Simulation summary

| Crystal | Space group | Theory | Result |
|---|---|---|---|
| Sn2InPd | P-3m1, #164 | GGA-PBEsol | unit cell volume (4 atoms) 94.02 Å³; volume per atom 23.50 Å³ |
| BaLi2AsP | Fmm2, #42 | r²SCANh | unit cell volume (20 atoms) 417.8 Å³ |
| 2H-WS2 | P63/mmc | r²SCAN+rVV10 | unit cell volume (6 atoms) 108.8 Å³ |
| LiAg3 | Pm-3m | GGA-PBEsol | unit cell volume 63.68 Å³; number of atoms in the cell 4 |
| Y2S3 | P-3m1, #164 | HSE | unit cell volume (Z = 1) 116.7 Å³; volume per atom 23.33 Å³ |
| trigonal BaSi2 | - | GGA-PBEsol | unit cell volume (3 atoms) 73.96 Å³ |
| SnSb | P-6m2, #187 | GGA-PBEsol | unit cell volume (Z = 1) 52.76 Å³ |
| cubic perovskite PbRbCl3 | Pm-3m, #221 | SG4 | unit cell volume (5 atoms) 177.9 Å³ |
| TiPtGeSi | Pmn21 | optPBE-vdW | unit cell volume (Z = 2) 130.2 Å³ |
| Ti3C | P-3m1, #164 | GGA-PBEsol | unit cell volume 111.1 Å³; number of atoms in the cell 8; volume per atom 13.89 Å³ |
| Ca2FeIr4Ge3 | P-4m2 | PET-OMat-S (machine-learned potential) | unit cell volume 180.7 Å³; number of atoms in the cell 10 |
| tetragonal FeCaAsF | - | r²SCAN | unit cell volume (8 atoms) 131.5 Å³; volume per atom 16.44 Å³ |
| Ga2CuRh | I-4m2, #119 | HSE | unit cell volume (Z = 2) 108.5 Å³; volume per atom 13.56 Å³ |
| Ga5AlSr4 | Amm2, #38 | PET-OMAD-S (machine-learned potential) | unit cell volume 546.4 Å³; number of formula units Z 2 |
| Rb2SeCl6 | Fm-3m, #225 | GGA-PBEsol | unit cell volume 990.4 Å³; number of formula units Z 4; volume per atom 27.51 Å³ |
| GdCBr | C2/m | r²SCAN+rVV10 | unit cell volume (Z = 4) 264.7 Å³ |
| CClF3 | Cmc2_1, #36 | HSE06+D3 | unit cell volume (Z = 4) 352.8 Å³ |
| Ta4Ba3O12 | P4/mmm, #123 | r²SCAN | unit cell volume 264.9 Å³; number of atoms in the cell 19 |
| VCu3O4 | I-42m, #121 | r²SCAN | unit cell volume (16 atoms) 183.5 Å³ |
| Mo3ReTe8 | Pmm2 | r²SCAN+rVV10 | unit cell volume (12 atoms) 307.3 Å³ |
| Pt2Cu3Zn | Cmmm | r²SCAN | unit cell volume (Z = 2) 157.4 Å³ |
| Al2InP3 | C2/m, #12 | PET-OMat-S (machine-learned potential) | unit cell volume (Z = 4) 552.3 Å³ |
| AlB2N2P | P3m1, #156 | PET-MAD-S 1.6 (machine-learned potential) | unit cell volume 56.12 Å³; number of formula units Z 1; volume per atom 9.353 Å³ |
| Li6Ni9P8O32 | P-1, #2 | r²SCAN+U | unit cell volume 576.4 Å³; number of formula units Z 1; volume per atom 10.48 Å³ |